{"formula": "monoclinic C3H7N11O2", "sg": "Cc", "xc": "r2SCAN+rVV10 shifted to the HSE06 gap", "long-wavelength index of refraction": 1.93, "high-frequency relative permittivity": 3.73, "RI at 589 nm": 2.14, "long-wavelength refractive-index anisotropy": 0.589, "optical anisotropy Δn (589 nm)": 0.869, "direct-transition absorption onset at α = 1 × 10⁴ cm⁻¹ [eV]": 2.37}
{"formula": "monoclinic V3Cr2TlS8", "sg": "Cm", "xc": "DFT (r2SCAN)", "opposite-spin valence band edge below the VBM [eV]": 0.07, "fully spin-polarised energy range at the bottom of the conduction band [eV]": 0.06}
{"formula": "HfAs8O18", "sg": "C2/c", "case": "interstitial H", "xc": "r2SCAN with HSE06 band edges", "trap level E_t − E_v (1+/1−) [eV]": 2.90, "trap depth E_c − E_t (1+/1−) [eV]": 2.24}
{"formula": "tetragonal Al2FeW2Si4", "sg": "I4/mmm", "xc": "DFT (r2SCAN)", "formation energy [eV/atom]": -0.26}
{"formula": "Sr2LiAgIn4Sn2", "sg": "Amm2", "case": "1 + 1 superlattice", "xc": "vdW-DF-cx", "remark": "doubtful: it includes the strain energy of another functional's geometry", "formation energy [eV/atom]": -0.41}
{"formula": "orthorhombic NbCsB2O6", "sg": "Pmn21", "case": "interstitial hydrogen atom, growth conditions most conducive to defect formation", "xc": "r2SCAN with HSE06 band edges", "formation energy (E_F = E_g/2) [eV]": -0.12}
{"formula": "orthorhombic NbO5P", "sg": "Pnma", "xc": "DFT (r2SCAN)", "elastic shear modulus [GPa]": 43, "elastic modulus [GPa]": 104}
{"formula": "orthorhombic PdBr2", "sg": "Pnma", "measured": "PdBr2 (P21/c): formation enthalpy = -104.2 kJ/mol (298 K)", "xc": "DFT (r2SCAN)", "formation energy [eV/atom]": -0.41}
{"formula": "orthorhombic Cu4AuAg", "sg": "Amm2", "case": "1:1 superlattice", "xc": "DFT (LDA)", "D(E) averaged from about 0.4 eV below to about 0.4 eV above E_F [states/eV per atom]": 0.282}
{"formula": "AgMg2GaTe4", "sg": "I-42m", "case": "(101) surface, ending in half a plane of Ag over Te", "xc": "r2SCAN+rVV10", "calculated energy gap at the surface [eV]": 1.53}
{"formula": "Ti2MnAu", "sg": "P4/mmm", "xc": "DFT (r2SCAN)", "electronic density of states at the Fermi level N(E_F) [per eV per atom]": 0.60}
{"formula": "tetragonal InZnSr2", "sg": "P4/mmm", "xc": "DFT (r2SCAN)", "calculated band-gap energy [eV]": 0.00}
{"formula": "monoclinic Ba2GeAsP", "sg": "P21/m", "xc": "r2SCAN+rVV10", "volume [Å³ per atom]": 30.6}
{"formula": "Ba2ZnSi2O7", "sg": "C2/c", "case": "holes", "xc": "HSE06 + SOC", "Seebeck coefficient S at T = 300 K and doping concentration 1e+18 cm⁻³ [uV/K]": 669, "Seebeck coefficient S at T = 300 K and doping concentration 1e+19 cm⁻³ [uV/K]": 471, "Seebeck coefficient S at T = 300 K and doping concentration 1e+20 cm⁻³ [uV/K]": 277, "Seebeck coefficient S at T = 300 K and doping concentration 1e+21 cm⁻³ [uV/K]": 110}
{"formula": "monoclinic InMgF3", "sg": "C2/m", "case": "p-type carriers", "xc": "r2SCAN + SOC", "Seebeck coefficient S at T = 900 K and doping concentration 1e+18 cm⁻³ [uV/K]": 777, "Seebeck coefficient S at T = 900 K and doping concentration 1e+19 cm⁻³ [uV/K]": 578, "Seebeck coefficient S at T = 900 K and doping concentration 1e+20 cm⁻³ [uV/K]": 380, "Seebeck coefficient S at T = 900 K and doping concentration 1e+21 cm⁻³ [uV/K]": 184}
{"formula": "HgInF", "sg": "P4/nmm", "xc": "DFT (r2SCAN)", "interband contribution to ε_2 at 3 eV": 15, "interband contribution to ε_2 at 5 eV": 3.0}